DFT results

1. rhombohedral CsAtO3 in R3m, no. 160: HSE06 calculated energy gap 3.22 eV
2. rhombohedral NaNCO in R3m, no. 160, -2.4% biaxial strain in the (0001) plane: GW (G0W0@PBE) calculated energy gap 7.67 eV